Calculated properties

At the r2SCAN+rVV10 level, orthorhombic Sn2Sr5P6 (No. 55) shows a Vzz(Sn) of -5.83 ×10²¹ V/m² and a Sn quadrupolar asymmetry parameter ηQ of 0.57.

At the DFT-r2SCAN level, orthorhombic Nb2GaF11 (No. 72) shows a Vzz(Ga) of 0.85 ×10²¹ V/m², a Ga quadrupolar asymmetry parameter ηQ of 0.44, a Ga quadrupolar coupling constant CQ (absolute value) of 3.53 MHz, a highest zero-field quadrupole resonance frequency of the Ga nuclei of 1.82 MHz, a Vzz(Nb) of 17.4 ×10²¹ V/m² and a Nb quadrupolar asymmetry parameter ηQ of 0.74.

At the DFT-r2SCAN level, Cr2CoIr5 (Amm2) shows a Vzz(Co) of 1.16 ×10²¹ V/m², a Co quadrupolar coupling constant CQ (absolute value) of 11.8 MHz and a highest zero-field quadrupole resonance frequency of the Co nuclei of 2.50 MHz.

At the DFT-r2SCAN level, K4V2O5Se2 (C2/m) shows a Vzz(V) of -4.02 ×10²¹ V/m², a V quadrupolar asymmetry parameter ηQ of 0.89, a V quadrupolar coupling constant CQ (absolute value) of 5.06 MHz, a highest zero-field quadrupole resonance frequency of the V nuclei of 0.991 MHz, a Vzz(Se) of -11.6 ×10²¹ V/m² and a Se quadrupolar asymmetry parameter ηQ of 0.90.

According to DFT-r2SCAN, tetragonal Rh3CrLa2As4 (No. 115) has a Vzz(La) of -0.95 ×10²¹ V/m², a La quadrupolar asymmetry parameter ηQ of 0.09, a La quadrupolar coupling constant CQ (absolute value) of 4.74 MHz, a highest zero-field quadrupole resonance frequency of the La nuclei of 1.02 MHz, a Vzz(Cr) of -1.74 ×10²¹ V/m² and a Cr quadrupolar asymmetry parameter ηQ of 0.00.

At the DFT-r2SCAN level, tetragonal Rh4FeTi5 (No. 123) shows a Vzz(Fe) of 2.65 ×10²¹ V/m² and a Fe quadrupolar asymmetry parameter ηQ of 0.00.

At the r2SCAN+rVV10 level, tetragonal Fr2PoBr4Cl2 (No. 139) shows a Vzz(Fr) of -1.63 ×10²¹ V/m², a Fr quadrupolar asymmetry parameter ηQ of 0.00, a Vzz(Po) of 19.7 ×10²¹ V/m², a Po quadrupolar asymmetry parameter ηQ of 0.00, a Vzz(Br) of 32.5 ×10²¹ V/m² and a Br quadrupolar asymmetry parameter ηQ of 0.03.

According to r2SCAN+U, cubic NbTiCaSrO6 (No. 216) has a Vzz(Sr) of 0.00 ×10²¹ V/m², a Vzz(Ca) of 0.00 ×10²¹ V/m², a Vzz(Ti) of 0.00 ×10²¹ V/m², a Vzz(Nb) of 0.00 ×10²¹ V/m², a Vzz(O) of 0.73 ×10²¹ V/m² and an O quadrupolar asymmetry parameter ηQ of 0.19.